Task: estimate the r2SCAN result for TiRu2PtAl2 (#65).
Answer: cell volume 167.0 Å³ and number of formula units Z 2

Task: estimate the r2SCAN result for Ti3Sn2B4 (#164).
Answer: volume of the unit cell (9 atoms) 114.4 Å³ and volume per atom 12.71 Å³

Q: What does r2SCAN+rVV10 give for NaNbCl6 (#5)?
A: The unit cell volume is 428.6 Å³ and the number of formula units Z is 2.

Task: estimate the MACE-MPA-0 (machine-learned potential) result for RbLaBi (#139).
Answer: conventional cell volume 514.2 Å³ and number of atoms in the cell 12

Q: What does SCAN give for ScH2F (#123)?
A: The volume of the unit cell (4 atoms) is 60.08 Å³.

Q: What does SevenNet-l3i5 (machine-learned potential) give for La2OS2 (Pnma)?
A: The cell volume (20 atoms) is 466.8 Å³ and the volume per atom is 23.34 Å³.

Task: estimate the PBEsol result for GaScIn2N4 (#166).
Answer: unit cell volume (hexagonal axes) 274.9 Å³ and number of formula units Z 3

Task: estimate the r2SCAN result for Mg2RhB6 (C2/m).
Answer: volume of the unit cell 173.3 Å³, number of atoms in the cell 18 and volume per atom 9.630 Å³

Q: What does PBEsol give for Mn5Co (#189)?
A: The unit cell volume (Z = 1) is 61.22 Å³ and the volume per atom is 10.20 Å³.

Task: estimate the r2SCAN result for Pd5P (#67).
Answer: unit cell volume 355.9 Å³, number of formula units Z 4 and volume per atom 14.83 Å³

Task: estimate the r2SCAN result for Ca2RuP4 (#14).
Answer: cell volume (14 atoms) 270.5 Å³ and volume per atom 19.32 Å³

Q: What does EAM (force field) give for NiCu6 (Fmmm) (remark: doubtful: it relaxed to a cell whose proportions differ from the given one's by over 8%)?
A: The unit cell volume (28 atoms) is 344.1 Å³.

Task: estimate the r2SCAN result for SrMgGe2O6 (C2/c).
Answer: volume of the conventional unit cell (40 atoms) 500.8 Å³ and volume per atom 12.52 Å³

Task: estimate the HSE06+D3(BJ) result for HfSnSe4 (#12).
Answer: volume of the unit cell (Z = 2) 293.9 Å³ and volume per atom 24.50 Å³

Task: estimate the PBEsol result for HfNiSi4 (#166).
Answer: unit cell volume (hexagonal axes, Z = 3) 273.9 Å³ and volume per atom 15.22 Å³

Task: estimate the PET-OMAD-S (machine-learned potential) result for MgAg2GeTe4 (I-42m).
Answer: cell volume V (16 atoms) 500.1 Å³ and volume per atom 31.25 Å³